Y<sub>6</sub>BiSe<sub>3</sub>S<sub>2</sub> (space group C2/m, no. 12) | DFT-r2SCAN | resistivity times mean free path along worst axis 34.3 ×10⁻¹⁶ Ω m²
ordered ZrRu<sub>2</sub>Sn<sub>0.5</sub>Ge<sub>0.5</sub> (space group P4/mmm, no. 123) | DFT-HSE06 | calculated least direct gap 0.56 eV
ScIr<sub>3</sub> (space group Pm-3m, no. 221), in the TiIr<sub>3</sub> lattice | DFT (LDA) | density of states within about 0.2 eV of the Fermi level 0.940 states/eV per atom | mean Fermi velocity 4.365 10⁵ m/s
Cs<sub>4</sub>FeIrO<sub>6</sub> (space group C2, no. 5) | r²SCAN+U | volume 20.5 Å³/atom
Nb<sub>3</sub>P(1 1 0) (space group P4<sub>2</sub>/n, no. 86) | DFT-r2SCAN | surface energy 1.99 J/m2
YPd<sub>6</sub>Ga (space group P4/mmm, no. 123) | DFT-PBEsol | lowest optical phonon at the zone centre (negative if imaginary) 95.79 cm⁻¹ | resistivity from phonons at 300 K (in the basal plane) 26.20 μΩ cm | resistivity from phonons at 300 K (along c) 25.08 μΩ cm | electron-phonon coupling constant λ 0.323 | electrons' mean free path at 300 K 9.287 nm
Ti<sub>2</sub>Pd<sub>2</sub>Zn (space group P4/mbm, no. 127) | DFT-r2SCAN | interband ε2 (0.5 eV) 84 | interband ε2 (0.75 eV) 55 | interband ε2 (1 eV) 40 | interband ε2 (1.25 eV) 33 | interband ε2 (1.5 eV) 33 | interband ε2 (2 eV) 26
RhPBr<sub>2</sub> (space group P3m1, no. 156) | r²SCAN+D3 | barrier to sliding 0.75 meV/Å² | barrier to sliding, at the harder gap if there are two 0.75 meV/Å²